According to r2SCAN+rVV10, Cl3FrTl [Fm-3m] has an electron effective mass of 0.31 m_e.
According to DFT (r2SCAN), ErLi2S4Sb [P2/m] has an electron effective mass of 0.44 m_e.
At the MVS level, Pb2CdBeS4 [P3m1] shows an electron effective mass of 1.24 m_e.
At the WC level, In2O9Y4 [Cm] shows an electron effective mass of 0.35 m_e.
At the r2SCAN+U+rVV10 level, Cl6InNa2V [P1] shows an electron effective mass of 5.30 m_e.
At the DFT (r2SCAN) level, GdAuOSe [Cmme] shows an electron effective mass of 0.86 m_e.
According to DFT (PBEsol), AlO2SSb [P4mm] has an electron effective mass of 0.39 m_e.
At the mTASK level, CsScTe2 [P63/mmc] (on the lattice of RbScTe2) shows an electron effective mass of 0.62 m_e.
At the r2SCAN+D3(BJ) level, C12H16CdN2S8 [C2/m] shows an electron effective mass of 1.75 m_e.
According to DFT (r2SCAN), CaO4Zn3 [R-3m] has an electron effective mass of 0.27 m_e.
At the r2SCAN+U level, Br5LiRbU [C2/c] shows an electron effective mass of 4.30 m_e.
According to r2SCAN+rVV10, NiO2 [P63mc] has an electron effective mass of 0.82 m_e.
According to DFT (r2SCAN), uklonskovite (NaMg(SO4)F·2H2O) has an electron effective mass of 0.53 m_e.
According to DFT (r2SCAN), GeNaNbO5 [P21/c] has an electron effective mass of 1.50 m_e.
At the DFT (r2SCAN) level, AgLiNaTaTe4 [P222] (lattice parameters set to LiAgCuTaTe4 values) (remark: doubtful) shows an electron effective mass of 1.61 m_e.
At the DFT (r2SCAN) level, BaO4Re [I41/a] shows an electron effective mass of 4.30 m_e.
According to r2SCAN+U, CaO5SnV [C2/c] has an electron effective mass of 5.10 m_e.
According to mBEEF, H2O2SSc2Se [Pm] has an electron effective mass of 2.05 m_e.
According to DFT (r2SCAN), Li2S5SeV2 [P1] (remark: doubtful) has an electron effective mass of 1.56 m_e.
According to DFT (r2SCAN), AlNa4O6Sb [C2] has an electron effective mass of 0.42 m_e.
At the r2SCAN+D3(BJ) level, AsBa4Cl2Rh [P2/m] shows an electron effective mass of 0.52 m_e.
At the r2SCAN+rVV10 level, C27H24FeN2 [P1] shows an electron effective mass of 5.60 m_e.
At the HISS level, AlLaSSe [Pm] shows an electron effective mass of 0.51 m_e.
At the DFT (r2SCAN) level, GdTbCu2O4 [P-3m1] shows an electron effective mass of 0.92 m_e.